Computed values

HSEsol gives tetragonal KAlSiS4 [I-4] a magnetic moment of 0.00 μB/formula unit.
r2SCAN+rVV10 predicts that orthorhombic SbClF2 [Ama2] has a total magnetic moment of 0.00 μB/formula unit.
r2SCAN+rVV10 gives chalcopyrite silver indium selenide [I-42d] a magnetic moment of 0.00 μB/formula unit.
r2SCAN+D4 gives monoclinic Ta2O3(SeO3)2 [C2/m] a magnetic moment per formula unit of 0.00 μB.
r2SCAN gives TlMn3O6 [Cmcm] a net moment of 0.00 μB/formula unit.
r2SCAN predicts that Li3La2Ni2 [Cmmm] has a magnetic moment of 0.00 μB per formula unit.
HSE06 gives Mg2WO5 [Cmcm] a magnetic moment of 0.00 μB/formula unit.
r2SCAN+rVV10 gives PrB2O4Cl [P-1] (remark: 4f moments left out) a total magnetic moment of 0.00 μB per formula unit.